Simulation summary

Compound  Symmetry  Theory  N_4d(E$_F$) of Rh in states/(eV·Rh atom)  N_5d(E$_F$) of Ir in states/(eV·Ir atom)  N_5s(E$_F$) of In in states/(eV·In atom)  N_5p(E$_F$) of In in states/(eV·In atom)
Mg$_3$Rh$_2$IrIn$_3$  P$\bar{6}$2m, hexagonal  DFT (r2SCAN)  0.58  0.33  0.091  0.51